Simulation summary

PbSe4 [P212121]; DEVSIM and ngspice, from AMSET on HSE06's bands; ring oscillator stage delay: 6.0 ps; energy dissipated per ring stage in one oscillation period: 2.59 fJ